Simulation summary

We ran r²SCAN on trigonal Cu2ZnGa (space group P-3m1, no. 164) and found that its mass per unit volume is 8.05 g/cm³, its ΔE vs. competing phases is 15 meV/atom, its E_coh per atom is 3.12 eV atom⁻¹ and its D(EF) is 0.21 per eV per atom.